DFT results

Crystal & Space group & Theory & Result \\
\hline
cubic Hf$_2$MoPt & No. 225 & r2SCAN & mean Bader charge (Hf) 1.50 e; mean Bader charge (Mo) -0.86 e; mean Bader charge (Pt) -2.14 e \\
orthorhombic Li$_2$PdRhF$_8$ & No. 65 & r2SCAN & mean Bader charge (Li) 0.93 e; mean Bader charge (Pd) 1.60 e; mean Bader charge (Rh) 1.73 e; mean Bader charge (F) -0.65 e \\
TaAgAl & P21/m & r2SCAN & mean Bader charge (Ta) 0.07 e; mean Bader charge (Ag) -0.58 e; mean Bader charge (Al) 0.52 e \\
LiInCl2 & Ima2 & r2SCAN+rVV10 & mean Bader charge (Li) 0.90 e; mean Bader charge (In) 0.74 e; mean Bader charge (Cl) -0.82 e \\
tetragonal Y$_{12}$Al$_7$As & No. 140 & r2SCAN & mean Bader charge (Y) 1.40 e; mean Bader charge (Al) -2.11 e; mean Bader charge (As) -1.98 e \\
V6FeIn & Pm-3 & r2SCAN & mean Bader charge (V) 0.39 e; mean Bader charge (Fe) -1.20 e; mean Bader charge (In) -1.13 e \\
tetragonal Ca$_2$Ag$_3$Zn$_4$Al & No. 115 & r2SCAN & mean Bader charge (Ca) 1.42 e; mean Bader charge (Ag) -0.81 e; mean Bader charge (Zn) -0.27 e; mean Bader charge (Al) 0.67 e \\
orthorhombic Ba$_5$Sc$_6$O$_{14}$ & No. 36 & r2SCAN & mean Bader charge (Ba) 1.57 e; mean Bader charge (Sc) 1.99 e; mean Bader charge (O) -1.41 e \\
monoclinic Rb$_2$Tl$_2$GeO$_4$ & No. 11 & r2SCAN+rVV10 & mean Bader charge (Rb) 0.84 e; mean Bader charge (Tl) 0.62 e; mean Bader charge (Ge) 2.36 e; mean Bader charge (O) -1.32 e \\
Fe2AuAl3 & P4/mmm & r2SCAN & mean Bader charge (Fe) -1.80 e; mean Bader charge (Au) -1.49 e; mean Bader charge (Al) 1.70 e \\
Ca4ZrTi3Si4O20 & P-1 & r2SCAN & mean Bader charge (Ca) 1.64 e; mean Bader charge (Zr) 2.72 e; mean Bader charge (Ti) 2.40 e; mean Bader charge (Si) 3.31 e; mean Bader charge (O) -1.49 e \\
VRh5Al4 & P4/mmm & r2SCAN & mean Bader charge (V) 1.14 e; mean Bader charge (Rh) -1.91 e; mean Bader charge (Al) 2.10 e \\
Pd4Pt3Zn2 & C2/m & r2SCAN & mean Bader charge (Pd) -0.04 e; mean Bader charge (Pt) -0.38 e; mean Bader charge (Zn) 0.66 e \\
monoclinic Pb(SeH)Br & No. 12 & r2SCAN+rVV10 & mean Bader charge (Pb) 1.06 e; mean Bader charge (H) -0.05 e; mean Bader charge (Se) -0.37 e; mean Bader charge (Br) -0.64 e \\
tetragonal Cs$_2$TlCd$_2$Br$_7$ & No. 139 & r2SCAN+rVV10 & mean Bader charge (Cs) 0.85 e; mean Bader charge (Tl) 0.78 e; mean Bader charge (Cd) 1.09 e; mean Bader charge (Br) -0.67 e \\
monoclinic Mg$_4$PdAg$_5$ & No. 12 & r2SCAN & mean Bader charge (Mg) 1.56 e; mean Bader charge (Pd) -1.49 e; mean Bader charge (Ag) -0.95 e \\